DFT results

r2SCAN+U gives KNpO4Rb [I4mm, tetragonal] an energy above the convex hull of 4 meV/atom and a ρ_calc of 5.58 g cm⁻³.
r2SCAN+rVV10 with HSE06 band edges predicts that Zr on Y's site in YMgAlSe4 [Imma] has an unpaired-electron count n_unp at a net charge of +1 of 0.00 and an unpaired-electron count n_unp at a net charge of 0 of 1.